Computed values

## GeO4Zr [P-4m2, tetragonal]
rev-vdW-DF2 results
conventional cell volume (Z = 1): 64.68 Å³
volume per atom: 10.78 Å³